Compound & Symmetry & System & Method & Remark & Result \\
\hline
NaPZn & P4/nmm & P vacancy & r2SCAN with HSE06 band edges & further charges may be stable & ZPL position for hole capture by a center of charge 0 1.22 eV; Franck–Condon relaxation energy on hole trapping by the 0 charge state 0.31 eV; average vibrational quantum for hole capture by a center of charge 0 24 meV; lower-bound estimate of the Huang–Rhys parameter S for hole trapping in charge state 0 12.8; ΔEb (classical, nonradiative hole capture, q = 0) 0.68 eV; PL peak position for radiative hole capture by the 0 charge state 0.92 eV \\
Au3Ba8Pt2 & C2/m & - & DFT (r2SCAN) & - & Ba 5p orbital occupancy per atom 6.0; barycentre of the filled part of the Ba 5p band referenced to the Fermi energy -14.34 eV; Pt 5d orbital occupancy per atom 9.5; barycentre of the filled part of the Pt 5d band referenced to the Fermi energy -2.91 eV; Au 5d orbital occupancy per atom 9.8; barycentre of the filled part of the Au 5d band referenced to the Fermi energy -4.84 eV \\